Calculated properties

According to r²SCAN, Lu₁₇Ga₁₈ZrO₅₃N in #156 has a unit cell volume of 1069 Å³ and a number of atoms in the cell of 90.
According to SevenNet-l3i5 (machine-learned potential), In4GaSbAs4 in I4mm has a unit cell volume of 493.0 Å³, a number of formula units Z of 2 and a volume per atom of 24.65 Å³.
At the r²SCAN level, K2PbIn2O6 in Cmcm shows a cell volume (Z = 4) of 708.0 Å³ and a volume per atom of 16.09 Å³.
According to PBEsol, Ag₆InSn in #123 has a unit-cell volume of 143.6 Å³ and a number of formula units Z of 1.
At the PBEsol level, InBP₂ in #115 shows a unit-cell volume (Z = 1) of 70.09 Å³.
At the r²SCAN level, Pd₂ZrS₄ in #88 shows a conventional cell volume (28 atoms) of 506.2 Å³ and a volume per atom of 18.08 Å³.
According to r2SCAN+rVV10, γ′-Fe4N in Pm-3m has a unit cell volume of 54.05 Å³ and a number of atoms in the cell of 5.
According to LDA, LaMgSi in #109 has a volume of the conventional unit cell of 289.4 Å³ and a number of atoms in the cell of 12.
At the PBEsol level, InGa₄P₅ in #160 shows a volume of the unit cell (hexagonal axes) of 632.9 Å³ and a number of atoms in the cell of 30.
According to PBEsol, Zr₂N in #136 has a volume of the conventional unit cell (6 atoms) of 94.37 Å³.
At the r²SCAN level, ScAgAlSn in #47 shows a unit-cell volume (4 atoms) of 77.56 Å³.
According to PET-OMat-S (machine-learned potential), NiAs-type PdTe has a unit cell volume of 88.17 Å³ and a number of formula units Z of 2.
According to LDA, BNbO₄ in #216 has a cell volume V (24 atoms) of 429.7 Å³ and a volume per atom of 17.90 Å³.
At the r2SCAN+D4 level, RhTe₆I₃ in #167 shows a volume of the unit cell (hexagonal axes) of 2096 Å³, a number of formula units Z of 6 and a volume per atom of 34.93 Å³.
According to PBEsol, Ca₃SbBrCl₂ in #123 has a unit cell volume (7 atoms) of 209.6 Å³ and a volume per atom of 29.94 Å³.
According to MACE-MPA-0 (machine-learned potential), Fe3Pt6MnNi2 in C2/m (remark: not the ground state) has a volume of the unit cell (Z = 2) of 336.0 Å³.
At the r2SCAN+SOC level, CaLaAg₂As₂ in #164 shows a unit-cell volume (Z = 1) of 138.9 Å³.
At the r²SCAN level, AgScS2 in I-42d shows a volume of the conventional unit cell of 387.1 Å³, a number of atoms in the cell of 16 and a volume per atom of 24.19 Å³.
According to WC, La₅LuIn₂N₂ in #139 has a unit-cell volume (Z = 2) of 508.1 Å³.
According to r2SCAN+rVV10, In₂S₃ in #164 has a cell volume of 945.6 Å³ and a number of atoms in the cell of 40.
According to N12, AgGaSi₅ in #123 has a unit cell volume of 109.9 Å³ and a number of atoms in the cell of 7.
At the r²SCAN level, Pd₃Zn₂₃ in #160 shows a volume of the conventional unit cell (hexagonal axes) of 1103 Å³ and a number of formula units Z of 3.
At the rVV10 level, Nb₂CAs MAX phase in #194 shows a conventional cell volume of 118.6 Å³ and a number of atoms in the cell of 8.
According to r2SCAN+D4, Li2Ag4Te2Se in P-3m1 has a unit cell volume (Z = 1) of 206.5 Å³ and a volume per atom of 22.95 Å³.